Calculated properties

## FeCo₃ [I4/mmm]
PET-OMat-S (machine-learned potential) results
unit-cell volume: 177.1 Å³
number of atoms in the cell: 16

## Ca2Ir2AlSi [P4mm]
WC results
cell volume: 122.5 Å³
number of atoms in the cell: 6

## Li2CdGeS4 [Pmn21]
r2SCAN+rVV10 results
conventional cell volume (16 atoms): 335.8 Å³

## Ba₄Bi₃O₁₀ [I4/mmm]
DFT (r2SCAN) results
volume of the unit cell: 592.3 Å³
number of atoms in the cell: 34
volume per atom: 17.42 Å³

## α-cristobalite germanium dioxide [P4₁2₁2]
DFT (PBE) results
conventional cell volume (12 atoms): 189.4 Å³

## Hf₅S₈Se₂ [C2/m]
r2SCAN+D3(BJ) results
cell volume: 689.7 Å³
number of formula units Z: 2
volume per atom: 22.99 Å³

## NaCl-type yttrium monotelluride
DFT (r2SCAN) results
cell volume V: 234.3 Å³
number of atoms in the cell: 8
volume per atom: 29.28 Å³

## HfTi₂Cr₂N₅ [R3̄m]
BEEF-vdW results
remark: not the ground state
unit cell volume (hexagonal axes): 293.1 Å³
number of atoms in the cell: 30